Simulation summary

crystal, space group, method, plasma frequency [eV], rms Fermi velocity ⟨v_F²⟩^(1/2) [×10⁵ m/s], product of resistivity and mean free path [×10⁻¹⁶ Ω m²], lowest plasma frequency ωp [eV], Drude plasma energy (maximum over directions) [eV], resistivity × MFP along the best axis [×10⁻¹⁶ Ω m²]
VFeCo4Ga2, "R-3m, rhombohedral", DFT-r2SCAN, 2.10, 2.62, 39.6, 0.38, 2.56, 27.2